First-principles data

r²SCAN+rVV10 gives Al2Se5 (C2/m) a hull distance of 36 meV/atom, a cohesive energy of 3.68 eV atom⁻¹ and a mass density of 4.27 g cm⁻³. DFT-r2SCAN gives Ni1 Rh2 Sn4 (R-3m, no. 166) a C11 of 167 GPa, a C12 of 108 GPa, a C13 of 93.0 GPa, a C33 of 179 GPa, a C44 of 72.5 GPa and a C14 of 7.3 GPa. AM05 predicts that Pt2 Si3 (P63/mmc, no. 194) has a formation enthalpy of -0.6 eV atom⁻¹. DFT-PBEsol gives a neutral Ag monovacancy (VAg) (site 2 of 2) in Ag1 H2 O5 S1 (P-1, no. 2) (periodic cell with 36 atoms) a net spin magnetic moment per cell of 1 μ_B and a largest local magnetic moment (spin contribution) of 0.400 μ_B. DFT-HSE06 predicts that a vacancy–N defect pair (VO–NO) in bixbyite In2O3 (Ia-3, no. 206) (remark: the host may rearrange around N_O–v_O(+4)) has a total magnetic moment in charge state +4 of 1 μ_B. DFT-r2SCAN gives In3 Pt4 Sr2 Zn1 (P-4m2, no. 115) an interband ε2 at 3 eV of 8.0 and an interband ε2 at 5 eV of 4.5. r²SCAN+rVV10 gives Se5 Sr1 Y4 (C2/m, no. 12) a visible light transmission (VLT) through a 10 nm film of 79 %, a spectral width of the hyperbolic regime of 0.20 eV and an average interband contribution to Im(ε) in the 800–2500 nm range of 25. DFT-r2SCAN predicts that Li1 Pd2 Sn2 (P-3m1, no. 164) has an interband ε2 at 0.5 eV of 10, an interband ε2 at 0.75 eV of 10, an interband ε2 at 1 eV of 7.9, an interband ε2 at 1.25 eV of 8.7, an interband ε2 at 1.5 eV of 15 and an interband ε2 at 2 eV of 19. DFT-r2SCAN predicts that Sc7Rh2S2 (Imm2) has a Sc 3d PDOS per atom integrated over occupied states of 1.8, a centre of gravity of the occupied Sc 3d states with respect to the Fermi energy of -1.89 eV, a Rh 4d PDOS per atom integrated over occupied states of 8.4, a centre of gravity of the occupied Rh 4d states with respect to the Fermi energy of -2.94 eV, a S 3p PDOS per atom integrated over occupied states of 4.8 and a centre of gravity of the occupied S 3p states with respect to the Fermi energy of -5.19 eV. DFT-r2SCAN predicts that O6 Ru2 Sr1 (P63/mcm, no. 193) has an in-plane electron effective mass m*ab of 16 m0 and an electron effective mass along c of 1.9 m0. SevenNet-0 (machine-learned potential) gives Co1 Mn1 Ti6 (I4/mmm, no. 139) (remark: without LO-TO splitting) a highest phonon wavenumber at q = 0 (without LO–TO splitting) of 235 cm⁻¹. DFT-HSE06 gives a S–Mg defect pair (SO–MgGa) in monoclinic Ga2O3 (remark: Mg_Ga–S_O(+5) has rearranged away from the named sites; Mg_Ga–S_O(+5) may not be converged) a (5+/3+) transition level above the valence band of 1.34 eV and a (5+/3+) transition level below the conduction band of 2.84 eV.